DFT results

* PbCa (P4/mmm, no. 123): PBEsol conventional cell volume 57.46 Å³, number of formula units Z 1
* GaAlNi<sub>2</sub>Ca (I-4m2, no. 119): r2SCAN conventional cell volume 164.2 Å³, number of atoms in the cell 10
* HfTi2SnO8 (P3m1): PBEsol conventional cell volume (Z = 1) 321.8 Å³
* Nb2Cu2B (R-3m): r2SCAN conventional cell volume (hexagonal axes) 213.0 Å³, number of formula units Z 3
* Nb4CrCuB4 (P4/m): r2SCAN+rVV10 conventional cell volume (Z = 1) 113.7 Å³, volume per atom 11.37 Å³
* HgTl<sub>2</sub>Cl<sub>8</sub> (C2/m, no. 12): r2SCAN+rVV10 conventional cell volume (22 atoms) 599.3 Å³
* GaAlSb2 (P3m1): MACE-MPA-0 (machine-learned potential) conventional cell volume 119.4 Å³, number of atoms in the cell 4, volume per atom 29.86 Å³
* PdNb<sub>5</sub>TiTa (Immm, no. 71): BEEF-vdW conventional cell volume 281.5 Å³, number of formula units Z 2